First-principles data

* AlF6Tl (R-3, rhombohedral): PBE0 unit cell volume (hexagonal axes) 328.3 Å³, number of formula units Z 3, volume per atom 13.68 Å³